(100)-oriented tetragonal Mg7Au2In surface [I4/mmm] / r2SCAN+rVV10 / specific surface energy: 0.96 J m-2
Al2SbO5F [Pnma], (210) surface / r²SCAN / specific surface energy: 1.32 J m-2
(130)-oriented orthorhombic CsTlTe5 surface [Cmcm] / r2SCAN+rVV10 / specific surface energy: 0.27 J m-2
(001)-oriented tetragonal Na4Pd2O surface [I4/mmm] / r²SCAN / specific surface energy: 0.42 J m-2